Within DFT-PBEsol, Ca2Sn2AsP (space group P4mm) is found to have a volume of the conventional unit cell of 153.7 Å³ and a number of formula units Z of 1. Within DFT (LDA), ordered W0.5Mo0.5O3 (space group Pm) is found to have a volume of the conventional unit cell (8 atoms) of 94.61 Å³. CoSi2Bi (space group P21/c) was studied in r2SCAN+rVV10, where its volume of the conventional unit cell (64 atoms) equals 1145 Å³. ordered PbTe0.5Se0.5 (space group Pmmm) was studied in DFT-r2SCAN, where its volume of the conventional unit cell equals 386.2 Å³ and its number of atoms in the cell equals 12. ZrNb2N (space group P4/nmm) was studied in HSE12s, where its volume of the conventional unit cell (Z = 2) equals 121.5 Å³. CsSrAs (space group Pnma) was studied in HSE06+D3, where its volume of the conventional unit cell (12 atoms) equals 421.9 Å³. Within DFT-HSE06, ScTaNi4Ga2 (space group Amm2) is found to have a volume of the conventional unit cell (Z = 2) of 220.8 Å³. Within r2SCAN+U, CsNiCl3 (space group P63/mmc) is found to have a volume of the conventional unit cell of 270.7 Å³, a number of atoms in the cell of 10 and a volume per atom of 27.07 Å³. Within PET-OMat-S (machine-learned potential), VAu4 (space group I4/m) is found to have a volume of the conventional unit cell of 171.3 Å³ and a number of formula units Z of 2. NiAs-type PtSn (space group P63/mmc) was studied in DFT-PBEsol, where its volume of the conventional unit cell equals 80.09 Å³, its number of atoms in the cell equals 4 and its volume per atom equals 20.02 Å³. Within DFT-PBEsol, FrNa2AsS4 (space group I-42m) is found to have a volume of the conventional unit cell of 453.9 Å³ and a number of atoms in the cell of 16. Within PET-OMat-S (machine-learned potential), Pb3Mg5S8 (space group P3m1) is found to have a volume of the conventional unit cell of 436.1 Å³ and a number of atoms in the cell of 16. ordered Ga0.5Al0.5P (space group P21/m) was studied in PET-OMAD-S (machine-learned potential), where its volume of the conventional unit cell (8 atoms) equals 163.9 Å³. Within DFT-r2SCAN, TaNbSb (space group P4/nmm) is found to have a volume of the conventional unit cell (Z = 2) of 128.0 Å³. KAg2PS4 (space group I-42m) was studied in PBE+D3, where its volume of the conventional unit cell equals 351.0 Å³, its number of atoms in the cell equals 16 and its volume per atom equals 21.94 Å³. Fe3Cu4 (space group R3) was studied in DFT-PBEsol, where its volume of the conventional unit cell (hexagonal axes, Z = 3) equals 235.3 Å³. Within DFT-r2SCAN, Be2(SO4)F2 (space group I-42m) is found to have a volume of the conventional unit cell of 532.8 Å³, a number of atoms in the cell of 36 and a volume per atom of 14.80 Å³. Within MACE-MPA-0 (machine-learned potential), ordered Mg0.25Cd0.25Zn0.5Te (space group R3m) is found to have a volume of the conventional unit cell (hexagonal axes, 24 atoms) of 785.4 Å³. Mg2Zr (space group I4/mmm) was studied in DFT-r2SCAN, where its volume of the conventional unit cell (6 atoms) equals 133.9 Å³. TiNi4Cu5 (space group P4/mmm) was studied in PET-OMat-S (machine-learned potential), where its volume of the conventional unit cell (Z = 1) equals 118.7 Å³. Within DFT-r2SCAN, ordered Ga0.5Al0.5As (space group Cm) is found to have a volume of the conventional unit cell (24 atoms) of 548.1 Å³. MgHfRhGa (space group F-43m) was studied in r2SCAN-L, where its volume of the conventional unit cell (16 atoms) equals 268.1 Å³. YMnCo4 (space group F-43m) was studied in DFT-r2SCAN, where its volume of the conventional unit cell (Z = 4) equals 335.0 Å³ and its volume per atom equals 13.96 Å³. Zn4TeO7 (space group F-43m) was studied in DFT-r2SCAN, where its volume of the conventional unit cell equals 626.4 Å³ and its number of atoms in the cell equals 48.